[r2SCAN meta-GGA] CdThMo3O12 (space group P63/m, #176): vibrational entropy (50 K) = 41 J/(mol K), vibrational entropy (100 K) = 124 J/(mol K), vibrational entropy (200 K) = 275 J/(mol K), vibrational entropy (298 K) = 393 J/(mol K), vibrational entropy (600 K) = 643 J/(mol K), vibrational entropy (1000 K) = 847 J/(mol K)
[r2SCAN meta-GGA] TiCu2P (space group I41/amd, #141): isochoric heat capacity (50 K) = 15.6 J/(mol K), isochoric heat capacity (100 K) = 49.2 J/(mol K), isochoric heat capacity (200 K) = 80.4 J/(mol K), isochoric heat capacity (298 K) = 90.0 J/(mol K), isochoric heat capacity (600 K) = 97.2 J/(mol K), isochoric heat capacity (1000 K) = 98.8 J/(mol K)
[r2SCAN+rVV10] Hf0.54Al0.23Si0.23O0.754N0.754 glass (remark: a learned potential made the glass): vibrational entropy at 300 K = 2.06 k_B per atom, zero-point energy = 82.4 meV/atom
[r2SCAN meta-GGA] Ba3Ag2Au4 (space group C2/m, #12): energy above hull = 1 meV/atom, cohesive energy = 3.50 eV/atom, states at Fermi level = 0.31 per eV per atom, unenhanced Sommerfeld coefficient = 6.57 mJ/(mol K²), density = 9.09 g/cm³, formation energy with spin-orbit coupling = -0.649 eV/atom
[r2SCAN meta-GGA] NiIn with 4 of 12 Ni atoms replaced by Au and 5 of 12 In atoms by Zn: volume change on forming from the elements = 0.600 %, heat of formation = -0.202 eV/atom, energy above competing phases = 0.044 eV/atom
[r2SCAN meta-GGA] Hf5BN4 (space group I4/m, #87): energy above hull = 0.0 meV/atom, cohesive energy = 7.43 eV/atom, states at Fermi level = 0.23 per eV per atom, unenhanced Sommerfeld coefficient = 5.4 mJ/(mol K²), density = 13.23 g/cm³, formation energy with spin-orbit coupling = -1.713 eV/atom
[r2SCAN meta-GGA] Mn5Si (space group C2/m, #12): energy above hull = 59 meV/atom, cohesive energy = 3.60 eV/atom, states at Fermi level = 0.53 per eV per atom, unenhanced Sommerfeld coefficient = 7.50 mJ/(mol K²), density = 6.69 g/cm³
[r2SCAN meta-GGA] M-fergusonite dysprosium tantalate (DyTaO4): vibrational entropy (50 K) = 8.4 J/(mol K), vibrational entropy (100 K) = 31.8 J/(mol K), vibrational entropy (200 K) = 80.4 J/(mol K), vibrational entropy (298 K) = 121.2 J/(mol K), vibrational entropy (600 K) = 210.6 J/(mol K), vibrational entropy (1000 K) = 283.2 J/(mol K)
[PBEsol+DMFT] (1 0 1) Co2Cu2Al surface (space group I4/mmm, #139), film 8.2 angstroms in thickness: electronic heat capacity coefficient γ = 52.95 mJ/(mol K²)
[r2SCAN meta-GGA] ZrRhPd (space group Cm, #8): energy above hull = 51 meV/atom, cohesive energy = 5.89 eV/atom, states at Fermi level = 0.42 per eV per atom, unenhanced Sommerfeld coefficient = 2.97 mJ/(mol K²), density = 10.1 g/cm³
[PBEsol+DMFT] HfMoWN3 (space group Imm2), at 2.5 GPa: electronic heat capacity coefficient γ = 8.214 mJ/(mol K²)
[r2SCAN+rVV10] Ba2BiSb (space group Amm2): energy above hull = 73 meV/atom, cohesive energy = 3.55 eV/atom, states at Fermi level = 0.25 per eV per atom, unenhanced Sommerfeld coefficient = 2.40 mJ/(mol K²), density = 6.20 g/cm³, formation energy with spin-orbit coupling = -1.107 eV/atom
[r2SCAN meta-GGA] LuIn2Sn (space group P4/mmm): energy above hull = 26 meV/atom, cohesive energy = 3.48 eV/atom, states at Fermi level = 0.43 per eV per atom, unenhanced Sommerfeld coefficient = 4.08 mJ/(mol K²), density = 8.96 g/cm³, formation energy with spin-orbit coupling = -0.382 eV/atom
[r2SCAN+DMFT at 600 K with a fixed double counting] Ti8Sb (space group I4/mmm, #139): magnetic ions' share of the states at the poorer edge of the gap by DMFT, taken as 0 if there is no gap or a wide band sets it = 0.00 %, electronic heat capacity coefficient by DMFT = 26.82 mJ/(mol K²)
[PBEsol+DMFT] Hf2Co (space group I4/mcm, #140): electronic heat capacity coefficient γ = 8.478 mJ/(mol K²)
[first-order quasi-harmonic phonons in HSE06 (with r2SCAN's k-mesh correction)] Mg4Si6O6N6Te (space group P-43m, #215): mean linear thermal expansion at 300 K by HSE06 = 3.6 10⁻⁶/K, mean linear thermal expansion from 300 to 1000 K by HSE06 = 5.1 10⁻⁶/K, mean Grüneisen parameter at 300 K by HSE06 = 0.68, thermal pressure coefficient at 300 K by HSE06 = 1.29 MPa/K, Reuss bulk modulus at 300 K by HSE06 = 118.4 GPa, heat capacity at constant pressure at 300 K by HSE06 = 366 J/(mol K)